Simulation summary

HSE06 run on tetragonal ZnMg₄O₅ (I4/m) finished: calculated Eg^dir = 5.56 eV
optB88-vdW run on hexagonal GaW₂C (P6₃/mmc) finished: average DOS within approximately ±0.2 eV of the Fermi level = 0.531 states/eV per atom